Calculated properties

Mg2HfPd2 in I4/mmm, #139 by r2SCAN meta-GGA -> unit-cell volume (Z = 2) 178.0 Å³
Na3DyCl6 in P21/c, #14 by r²SCAN+rVV10 -> unit cell volume 485.0 Å³, number of formula units Z 2, volume per atom 24.25 Å³
Ti3Ru2Os3Be2 in R-3m, #166 by r2SCAN meta-GGA -> unit cell volume (hexagonal axes, Z = 3) 397.2 Å³
Zr2TiIr2In3 in Amm2 by HSE03 -> conventional cell volume 307.3 Å³, number of atoms in the cell 16
InAl3P2As2 in P-4m2, #115 by GFN1-xTB (tight binding) -> volume of the unit cell 183.2 Å³, number of formula units Z 1, volume per atom 22.90 Å³
LaCu5 in F-43m, #216 by GGA-PBEsol -> conventional cell volume (Z = 4) 355.0 Å³
Pt3Ag5 in Cmmm, #65 by EAM (force field) -> cell volume (Z = 2) 250.3 Å³
Ho3Cu3AlSi2 in Amm2 by r2SCAN meta-GGA -> volume of the unit cell 320.0 Å³, number of formula units Z 2, volume per atom 17.78 Å³
LuMn2Ge2 in I4/mmm, #139 by GGA-PBE -> cell volume 163.5 Å³, number of formula units Z 2
Tl2ReTc3O16 in P1, #1 by r²SCAN+rVV10 -> cell volume V (Z = 2) 682.0 Å³
ordered Cs0.625K0.375I in R-3m, #166 by r²SCAN+rVV10 -> volume of the unit cell (hexagonal axes) 2463 Å³, number of atoms in the cell 48, volume per atom 51.32 Å³
Pd4AgAl5 in P4/mmm, #123 by OFR2 -> volume of the conventional unit cell 144.1 Å³, number of formula units Z 1
indium orthovanadate (InVO4) in I41/a, #88 by BEEF-vdW -> unit cell volume (Z = 4) 277.3 Å³, volume per atom 11.55 Å³
Rb2InBi in Cmcm, #63 by GGA-PBEsol -> cell volume V (16 atoms) 644.8 Å³
Na2CaNpCl8 in P2/m, #10 by r²SCAN+U -> cell volume (Z = 1) 341.4 Å³
CrSb2S4I in C2/m, #12 by r²SCAN+rVV10 -> unit-cell volume 389.9 Å³, number of atoms in the cell 16